Computed values

According to HSE06 hybrid DFT, RbAuSe$_{2}$ in C2/m has a total spin moment of 0.00 μB/formula unit.
At the r2SCAN+SOC level, β-FeB in Pnma shows a magnetic moment per formula unit of 2.04 μB.
At the HSE06 hybrid DFT level, B2 YRh in Pm-3m shows a magnetic moment of 0.1 μB per formula unit.
According to HSE06 hybrid DFT, CaY$_{2}$S$_{4}$ in Pnma has a magnetic moment of 0.00 μB/formula unit.
At the r2SCAN+rVV10 level, HoMoB$_{4}$ in Pbam (remark: 4f moments left out) shows a net magnetic moment of 0.00 μB per formula unit.
At the DFT-LDA level, MnNiCl$_{2}$I$_{2}$ in Cm (remark: another spin order may be lower) shows a magnetic moment per formula unit of 6.72 μB.
At the r2SCAN meta-GGA level, Ba$_{3}$Al$_{3}$N$_{5}$ in C2/c shows a total magnetization of 0.00 μB per formula unit.
At the r2SCAN meta-GGA level, TaPt$_{2}$ in I4/mmm shows a net moment of 0.00 μB/formula unit.
At the r2SCAN meta-GGA level, Cu$_{2}$GaAlS$_{4}$ in Pmn2$_{1}$ shows a total spin moment of 0.00 μB/formula unit.
According to r2SCAN meta-GGA, BeCdGe$_{2}$As$_{4}$ in Pc has a magnetic moment per formula unit of 0.00 μB.
At the r2SCAN meta-GGA level, Ga$_{2}$Ge$_{7}$ in P-43m shows a net moment of 0.00 μB/formula unit.
At the HSE06 hybrid DFT level, MgZn$_{7}$O$_{8}$ in Cm shows a total magnetic moment of 0.00 μB per formula unit.
At the r2SCAN meta-GGA level, RhV$_{2}$Se$_{4}$ in C2/m shows a total magnetization of 0.00 μB per formula unit.
At the HSE06 hybrid DFT level, MnCo$_{2}$Tl$_{3}$ in P4/mmm (remark: another spin order may be lower) shows a total spin moment of 8.73 μB per formula unit.
According to DFT (PBE), K$_{2}$FeCl$_{6}$ in Fm-3m has a total spin moment of 4.00 μB per formula unit.
At the HSE06 hybrid DFT level, AlCrO$_{3}$ in R3c shows a total magnetic moment of 3.0 μB per formula unit.
According to r2SCAN+rVV10, NbO$_{2}$(CNO) in P1 has a net magnetic moment of 0.00 μB/formula unit.
At the HSE06 hybrid DFT level, wurtzite AlP in P63mc shows a magnetic moment of 0.00 μB per formula unit.
At the DFT (PBE) level, GdPaO$_{4}$ in P4/mmm shows a net moment per formula unit of 0.00 μB.
At the rev-vdW-DF2+SOC level, Mn$_{2}$CoPt in P4/mmm shows a total magnetic moment of 2.72 μB per formula unit.
According to DFT (PBEsol), Co$_{2}$GaGe in Fm-3m has a magnetic moment per formula unit of 1.17 μB.
At the r2SCAN meta-GGA level, Ba$_{4}$Sb$_{2}$O$_{9}$ in P2$_{1}$/c shows a net magnetic moment of 0.00 μB per formula unit.
According to r2SCAN meta-GGA, ZrPtIn in P-62c has a total magnetic moment of 0.00 μB/formula unit.
According to HSE06 hybrid DFT, CsLiF$_{2}$ in Fd-3m has a net magnetic moment of 0.00 μB per formula unit.